Calculated properties

BaLa2Sc2Ru2As2O5 (space group I4/mmm) | DFT-r2SCAN | unit cell volume (28 atoms) 448.3 Å³
SnGa$_{6}$Pd$_{8}$Ge (space group R3, #146) | DFT-r2SCAN | unit-cell volume (hexagonal axes) 736.3 Å³ | number of formula units Z 3
Ti$_{3}$Ge (space group Pm-3m, #221) | r²SCAN+SOC | unit cell volume (Z = 1) 63.82 Å³
AuSr$_{2}$O$_{2}$I (space group R-3m, #166) | MACE-MPA-0 (machine-learned potential) | cell volume V (hexagonal axes) 460.4 Å³ | number of atoms in the cell 18
AlW$_{2}$Si$_{3}$ (space group P4mm, #99) | DFT-r2SCAN | unit cell volume 82.74 Å³ | number of formula units Z 1
ScMg2Cu2 (space group P-1) | DFT-HSE06 | cell volume 94.15 Å³ | number of formula units Z 1
BiBa$_{2}$ (space group I4/mmm, #139) | r²SCAN+rVV10 | conventional cell volume 532.0 Å³ | number of formula units Z 4
AgIr (space group P4/nmm, #129) | DFT-r2SCAN | cell volume V (Z = 2) 62.80 Å³
HgNaP (space group P4/nmm, #129) | DFT-r2SCAN | unit-cell volume 134.5 Å³ | number of formula units Z 2
Sc$_{5}$Te$_{2}$ (space group Cmcm, #63) | DFT-r2SCAN | unit cell volume 646.0 Å³ | number of atoms in the cell 28
Al$_{2}$GaNiCu$_{2}$Ti$_{3}$ (space group Amm2, #38) | DFT-HSE06 | unit-cell volume (Z = 2) 255.7 Å³ | volume per atom 14.20 Å³
InPdZr$_{6}$ (space group Pm-3, #200) | PET-MAD-S 1.6 (machine-learned potential) | unit-cell volume 172.0 Å³ | number of atoms in the cell 8 | volume per atom 21.50 Å³
B1 lanthanum bismuthide | r²SCAN+rVV10 | conventional cell volume (8 atoms) 290.9 Å³
zinc-blende ZnS (space group F-43m) | WC | unit cell volume (Z = 4) 153.1 Å³
AgAuMn (space group I4mm, #107) | PET-OMat-S (machine-learned potential) | volume of the unit cell (6 atoms) 101.3 Å³ | volume per atom 16.89 Å³
Cr$_{2}$SbCl (space group R-3m, #166) | DFT-PBEsol | volume of the conventional unit cell (hexagonal axes) 241.5 Å³ | number of formula units Z 3
palladium (Pd) (space group Fm-3m, #225) | DFT-r2SCAN | conventional cell volume 59.95 Å³ | number of atoms in the cell 4
tetragonal barium peroxide | DFT-PBEsol (remark: doubtful: it relaxed to a cell whose proportions differ from the given one's by over 8%) | unit cell volume 97.72 Å³ | number of atoms in the cell 6
SnInAu$_{2}$ (space group P4/mmm, #123) | DFT-HSE06 | volume of the conventional unit cell 85.20 Å³ | number of atoms in the cell 4
CdZnAsCl (space group P-6m2, #187) | PET-OMAD-S (machine-learned potential) | cell volume (Z = 1) 97.31 Å³
Ta$_{4}$Ba$_{5}$O$_{15}$ (space group P-3m1, #164) | DFT-PBEsol | volume of the unit cell (Z = 1) 338.3 Å³ | volume per atom 14.10 Å³
AlSCl (space group P3m1, #156) | HSE06+D3 | unit cell volume (3 atoms) 71.93 Å³ | volume per atom 23.98 Å³
NbSeCl3 (space group P2/c) | r²SCAN+rVV10 | volume of the conventional unit cell (Z = 4) 495.4 Å³
WNaK$_{2}$F$_{6}$ (space group Fm-3m, #225) | DFT-r2SCAN | unit-cell volume (Z = 4) 612.8 Å³ | volume per atom 15.32 Å³
ZnCdAs$_{4}$ (space group P2$_{1}$/c, #14) | r²SCAN+rVV10 | unit cell volume 598.8 Å³ | number of formula units Z 4
Al$_{2}$Fe$_{3}$Ag$_{5}$S$_{10}$ (space group Pm, #6) | DFT-r2SCAN | cell volume 419.6 Å³ | number of formula units Z 1
LiNa$_{2}$Sb (space group P6$_{3}$mc, #186) | PET-OMAD-S (machine-learned potential) | cell volume V (Z = 2) 206.1 Å³
AlSiCN (space group R3m) | DFT-r2SCAN | unit-cell volume (hexagonal axes, Z = 3) 124.6 Å³ | volume per atom 10.38 Å³
xenon dibromide (XeBr$_{2}$) (space group Imma, #74) | r²SCAN+rVV10 | cell volume V (12 atoms) 509.6 Å³
V$_{3}$Ca$_{3}$Sr$_{2}$O$_{13}$ (space group P1, #1) | r²SCAN+U | cell volume V (Z = 2) 589.7 Å³
Ba3Al2 (space group P-3m1) | DFT-r2SCAN | cell volume (5 atoms) 212.9 Å³
Zr2AsTe2 (space group R-3m) | rev-vdW-DF2 | volume of the unit cell (hexagonal axes, 15 atoms) 385.9 Å³ | volume per atom 25.73 Å³